When PdNiGe₂Si₂ (R-3m) (at the lattice parameters of CoNiGe₂Si₂) is calculated with r²SCAN (remark: without LO-TO splitting), the highest Γ-point phonon frequency is 354 cm^-1.